First-principles data

Q: What does r2SCAN give for Lu2Ni2O7 in Fd-3m (remark: doubtful: two programs disagree under PBEsol)?
A: The Poisson's ratio (Hill average) is 0.261 and the longitudinal speed of sound in a polycrystal is 6.754 km/s.

Q: What does r2SCAN give for Sr3TiGe2O9 in P-3m1?
A: The rms displacement at 298 K (O, c) is 0.078 Å and the rms displacement at 298 K (O, perpendicular to c) is 0.079 Å.

Task: estimate the r2SCAN result for LaAuSi3 in I4mm.
Answer: permittivity at 633 nm (ε1) 0.01 and permittivity at 633 nm (ε2) 28

Task: estimate the r²SCAN+rVV10 result for Sc4Bi3Te in Cmmm.
Answer: highest phonon frequency 227 cm-1, mean phonon frequency 132 cm-1, Debye temperature of the mean phonon frequency 253 K, widest phonon gap 29 cm-1, zero point energy 24.5 meV/atom and isochoric specific heat at 298 K 0.205 J/(g K)

Q: What does r2SCAN give for LaScPt2Ge2 in P-3m1?
A: The shear modulus is 56.0 GPa, the Young's modulus is 146 GPa, the Poisson ratio is 0.30, the density is 10 g/cm³, the hydrostatic bulk modulus is 118 GPa and the universal anisotropy index is 0.59.

Task: estimate the HSE06 result for RbC2O2 in C2/m.
Answer: electronic permittivity 2.57, refractive index 1.60, birefringence 0.302, reflectance below the gap 0.054 and electronic polarisability 6.71 Å³ per formula unit

Task: estimate the r²SCAN+rVV10 result for KC6O3NH2Cl2 in P-1.
Answer: field gradient Vzz (K) 1.63 ×10²¹ V/m², field gradient's asymmetry (K) 0.99, quadrupole coupling size (K) 2.37 MHz, highest NQR line (K) 1.37 MHz, field gradient Vzz (N) -2.08 ×10²¹ V/m² and field gradient's asymmetry (N) 0.98

Q: What does r²SCAN+rVV10 with HSE06 band edges give for Sr_{Ag} in Ag2Al2Te3Se in C2?
A: The transition level above valence band (+1/-1) is 1.90 eV and the transition level below conduction band (+1/-1) is 0.17 eV.

Task: estimate the r2SCAN result for TiRhZn in P-3m1.
Answer: unscreened plasma energy of free electrons 3.32 eV, least unscreened plasma energy over polarisations 2.94 eV, lowest plasmon 14.65 eV, plasmonic quality −ε1/ε2 at 633 nm 0.09, sunlight absorbed by an opaque piece 43 % and daylight through a 10 nm film 25 %

Task: estimate the r2SCAN result for the (100) face of SrReO3 in C2/m (12.3 Å thick film).
Answer: surface energy 0.53 J/m2

Q: What does r2SCAN give for Cr6PdGa4 in I4/mmm?
A: The largest atomic moment is 2.67 μB, the magnetisation is 0.00 T, the size of the spin polarisation at Fermi level is 0.00 % and the lead of parallel spins over the best other order is -264 meV per magnetic atom.

Q: What does r²SCAN+rVV10 give for Te (10-10) (P3121)/KCl (100) (Fm-3m)?
A: The work of separation is 0.21 J/m², the shortest distance across is 3.39 Å and the interface dipole is 0.47 eV.

Task: estimate the TM result for Fe4Ir in I4/m.
Answer: density of states within about 0.2 eV of the Fermi level 0.841 states/eV per atom, spin polarisation near the Fermi level 13.28 % and largest spin moment on one atom 2.502 μB

Q: What does r2SCAN give for KCuHfS3 in Cmcm (absolute temperature 300 K)?
A: The frequency below which heat is carried in 100 nm grains (50%) is 62 cm-1 and the frequency below which heat is carried in 100 nm grains (90%) is 133 cm-1.

Task: estimate the r2SCAN result for CsNaPuF6 in P-31c.
Answer: sizes of spin moments (with spin-orbit coupling, Pu) 3.33 μB and net spin moment (with spin-orbit coupling) 3.83 μB per formula unit

Task: estimate the r2SCAN result for Hf3Rh4Zn in R-3m.
Answer: permittivity at 633 nm (ε1) 4.0 and permittivity at 633 nm (ε2) 11

Q: What does r²SCAN+rVV10 give for Sr2GaAlSe5 in Cmc21 (absolute temperature 300 K)?
A: The lattice thermal conductivity is 1.3 W/(m K), the isotopically pure lattice thermal conductivity is 1.3 W/(m K), the lattice thermal conductivity in 100 nm grains is 1.1 W/(m K), the lattice thermal diffusivity is 0.82 mm²/s, the isochoric heat capacity is 1.57 MJ/(m³ K) and the heat capacity weighted anharmonic linewidth percent of frequency is 4.1.

Q: What does time-dependent r²SCAN give for GeMoO4 in I41md?
A: The main peak of electron energy loss by TDDFT is 26.2 eV.

Q: What does HISS give for MgMoRh2 in P4/mmm (remark: doubtful)?
A: The mean Fermi velocity is 6.527 10⁵ m/s.

Q: What does r²SCAN+U give for BaCeO2I in Cmcm?
A: The electron mass (along c) is 0.68 m_e, the electron mass (along a) is 0.69 m_e and the electron mass (along b) is 6.3 m_e.

Task: estimate the r2SCAN result for Ag3Sn2Si3P6 in I-43m.
Answer: density 4.90 g/cm³, energy above competing phases -49 meV/atom and cohesive energy 3.70 eV/atom

Task: estimate the HSE06 with spin–orbit coupling result for In0.6875Al0.25Ga0.0625As/GaAs0.0625Sb0.9375 on InP(001).
Answer: electron barrier from the first layer into the second 0.670 eV, hole barrier from the first layer into the second -0.893 eV, calculated first layer's gap 0.911 eV and calculated second layer's gap 0.688 eV

Task: estimate the r2SCAN result for MnSn2TaO8 in Cmm2.
Answer: largest spin moment on one atom 3.501 μB and energy relative to the Cmmm order 8.695 meV/atom

Task: estimate the r2SCAN result for ZrPd4Zn5 in P4/mmm.
Answer: field gradient Vzz (Zr) 2.87 ×10²¹ V/m², field gradient's asymmetry (Zr) 0.00, quadrupole coupling size (Zr) 12.2 MHz and highest NQR line (Zr) 3.66 MHz

Task: estimate the r²SCAN+U shifted to the HSE06 gap result for La3Co2ScO9 in P-3m1.
Answer: onset of direct absorption at 1 per μm 4.01 eV, calculated onset above band gap 0.16 eV, onset of direct absorption at 10 per μm 4.27 eV, direct absorption at 589 nm 0.00 per μm and efficiency of an ideal solar cell 0.5 μm thick by direct absorption 0.0 %

Q: What does r2SCAN give for Sr3IrSn3 in C2/m?
A: The plasma frequency is 2.50 eV, the rms Fermi velocity is 3.63 ×10⁵ m/s, the resistivity times mean free path is 33.1 ×10⁻¹⁶ Ω m², the lowest plasma frequency is 1.24 eV, the highest plasma frequency is 3.78 eV and the resistivity times mean free path along best axis is 15.0 ×10⁻¹⁶ Ω m².

Task: estimate the r2SCAN result for Sc5Ni6Al in Immm.
Answer: wavelength (dip in reflectance) 520 nm and reflectance (dip in reflectance) 35 %

Task: estimate the r2SCAN result for the (101) face of ordered Ge0.5Si0.5S2 in I-4 (half a layer of S termination above S and Si, from the bulk band edges).
Answer: surface electron affinity 5.11 eV

Q: What does r2SCAN give for Sr2CuAu3As4 in P-4m2?
A: The electrons per atom (filled shells, As 4p) is 4.0 and the band centre from the Fermi level (filled shells, As 4p) is -3.60 eV.

Q: What does r²SCAN+D3(BJ) give for SrOF in C2/m?
A: The static dielectric constant is 7.1.

Q: What does PBEsol give for Cd5SnS5Te in P3m1?
A: The lowest optical phonon at the zone centre (negative if imaginary) is 16.75 cm⁻¹.

Q: What does r²SCAN with spin–orbit coupling give for electrons as charge carriers in Ge2S3 in Pnma (remark: The undoped crystal's own electrons and holes change the coefficient by 10 μV/K or more up to 10¹⁸ per cm³ at 600 K and up to 10¹⁹ at 900 K, and the second set's often at heavier doping and lower temperature too. Those values hang on the gap, and on giving electrons and holes the same relaxation time. r2SCAN usually makes a gap too narrow. HSE06 gives these bands a gap of 0.99 eV)?
A: The Seebeck coefficient at 900 K (doping 1e+18 per cm³) is -116 μV/K, the Seebeck coefficient at 900 K (doping 1e+19 per cm³) is -273 μV/K, the Seebeck coefficient at 900 K (doping 1e+20 per cm³) is -310 μV/K and the Seebeck coefficient at 900 K (doping 1e+21 per cm³) is -123 μV/K.